Computed values

Formula & Functional & Work of interfacial separation [J/m^2] & Smallest cross-interface atomic separation [Å] & Contact potential Vc [eV] \\
\hline
CsCl-type SmRh(110)/tetragonal CoSn2(101) interface & r2SCAN+rVV10 & 2.34 & 2.58 & -0.92 \\